First-principles data

At the the study of adsorption in HSE06 (starting from r²SCAN+rVV10's structures) level, the (0001) facet of copper rhenium chloride (Cu2ReCl6) [R-3, no. 148] (slab: large) shows a HSE06 adsorption energy of CO of -0.51 eV.
According to the study of adsorption in HSE06 (starting from r²SCAN's structures), the (0001) facet of Sc5Pt3 intermetallic [P63/mcm, no. 193] has a HSE06 adsorption energy of CO of -2.338 eV.
At the the study of adsorption in HSE06 (starting from r²SCAN's structures) level, the (100) surface of LiBaAgSiO4 [I-4] (slab: large) shows a HSE06 adsorption energy of CO of -0.97 eV.